DFT results

crystal  space group  functional  remark  result
CaScNTe  P4/nmm  HSE06  -  unit cell volume (8 atoms) 175.9 Å³; volume per atom 21.99 Å³
InGaSe2  P42/m  LDA  -  unit cell volume 261.7 Å³; number of formula units Z 2; volume per atom 32.71 Å³
CaAg2In  Fm-3m  r2SCAN  -  unit cell volume (16 atoms) 343.4 Å³
DyRu2Si2  I4/mmm  MS-PBEl  -  unit cell volume 165.6 Å³; number of atoms in the cell 10
Zr6AlN  R-3  MACE-MPA-0 (machine-learned potential)  -  unit cell volume (hexagonal axes, Z = 3) 471.8 Å³
Ti3Se2  I4/mmm  HSE06+D3(BJ)  -  unit cell volume (Z = 2) 167.7 Å³; volume per atom 16.77 Å³
AgVO3  R32  PBE  -  unit cell volume (hexagonal axes, Z = 9) 2704 Å³
C38H52N2S2  P-1  HSE06+D3  -  unit cell volume 812.1 Å³; number of formula units Z 1
LiVHP3O10  Pca21  r2SCAN+U+rVV10  -  unit cell volume 810.9 Å³; number of formula units Z 4
ZrSi4C5  R3m  PET-OMat-S (machine-learned potential)  -  unit cell volume (hexagonal axes, 30 atoms) 349.4 Å³
chalcopyrite CuGaS2  I-42d  HSE06+D3  -  unit cell volume (Z = 4) 291.0 Å³
TaMn2B4  Immm  MACE-MPA-0 (machine-learned potential)  -  unit cell volume 120.9 Å³; number of formula units Z 2
Co3Pt  P63/mmc  r2SCAN  -  unit cell volume 193.0 Å³; number of formula units Z 4
Rb2Ca2SbBi  P4mm  SevenNet-0 (machine-learned potential)  doubtful: it relaxed to a cell whose proportions differ from the given one's by over 8%  unit cell volume 260.4 Å³; number of formula units Z 1
Li12Mg6Ga  R-3  r2SCAN+rVV10  -  unit cell volume (hexagonal axes) 1163 Å³; number of formula units Z 3
Mg2Cr2S5  P-6m2  r2SCAN+rVV10  -  unit cell volume (9 atoms) 166.3 Å³; volume per atom 18.48 Å³
SnGe5Si2  I-4  r2SCAN  -  unit cell volume 373.3 Å³; number of formula units Z 2
EuYbCd2Sn2  P3m1  r2SCAN  -  unit cell volume (Z = 1) 160.1 Å³; volume per atom 26.69 Å³
ZrNbN  P4/nmm  SevenNet-0 (machine-learned potential)  -  unit cell volume 86.02 Å³; number of atoms in the cell 6
LiMgMn3N3  P21/m  r2SCAN  -  unit cell volume (Z = 2) 191.8 Å³
KPrO2  R-3m  r2SCAN  -  unit cell volume (hexagonal axes, 12 atoms) 217.3 Å³
GdTiN2  R-3m  PBE  -  unit cell volume (hexagonal axes) 145.0 Å³; number of formula units Z 3; volume per atom 12.08 Å³
In2Al2N3As  Pm  BLYP  -  unit cell volume (Z = 1) 134.5 Å³
Cu5Zn2  C2/c  r2SCAN  -  unit cell volume (28 atoms) 335.4 Å³